Cu4Al (P2_13, No. 198), 300 K by DFT (r2SCAN) -> cubic-to-harmonic force ratio in percent at classical thermal displacements 19, percentage share of four-phonon interactions in the scattering of heat-conducting phonons 8, wave-like tunneling share of κL in percent 15
ScZrN2 (C2/m, No. 12) by DFT (LDA) -> calculated band-gap energy 0.00 eV
HgIn2PbCl4 (C2/m), Cd substituting for In, 1 in 6 by OFR2 (remark: doubtful: it includes the strain energy of another functional's geometry) -> substitution energy E_sub 0.50 eV
YMgCu2Ga2 (P-3m1) by DFT (r2SCAN) -> density of states at the Fermi level 0.46 per eV per atom
Ba2TaO3N (Cmcm, No. 63), (0 1 1) slab, terminated by Ba2TaO3N over Ba2TaO3N, from the bulk band edges by DFT (r2SCAN) -> VBM depth below vacuum 3.27 eV
Pt2CuAl (Cmmm, No. 65) by DFT (LDA) -> electronic DOS in a window of about ±0.2 eV centered on the Fermi energy 0.287 states/eV per atom, ⟨vF⟩ 7.774 10⁵ m/s, ΔE relative to I4/mmm 52.26 meV atom⁻¹
Na3PaSn2Te6 (C2/m) by r2SCAN+rVV10 shifted to the HSE06 gap -> static refractive index n(0) 3.11, electronic contribution to the dielectric constant 9.64, n(589 nm) 3.68, birefringence Δn at long wavelengths 0.505, 589 nm birefringence 0.958, direct absorption onset at α = 1 μm⁻¹ 1.72 eV
Mg3Y2Sc (P4/mmm) by MACE-MPA-0 (machine-learned potential) (remark: without LO-TO splitting) -> highest Γ-point phonon frequency 227 cm^-1
Rb2KCrF6 (I4/m) by r2SCAN+U -> average on-site force constant of Rb 35 N/m, average on-site force constant of K 64 N/m, average on-site force constant of Cr 470 N/m, average on-site force constant of F 105 N/m
SnCd3SeTe3 (R3m) by DFT (r2SCAN) -> lowest ω_opt(Γ) (< 0 if imaginary) 27.03 cm^-1
AgCuCd2F8 (P-1, No. 2) by DFT (r2SCAN) -> DOS effective mass md* of the conduction band 13 m₀, effective density of states in the conduction band at 300 K 1.2e+21 cm⁻³, energy separation to the next conduction band of the same spin 1.87 eV, opposite-spin CB edge relative to the overall CB minimum 1.09 eV, effective mass of a hole (m*h) 20 m₀, hole DOS effective mass 11 m₀
Hf2Ta3Si4 (P21/c) by DFT (r2SCAN) -> Hf 5d partial density of states at the Fermi level per eV per Hf atom 0.38, Ta 5d partial density of states at the Fermi level per eV per Ta atom 0.46, Si 3p partial density of states at the Fermi level per eV per Si atom 0.076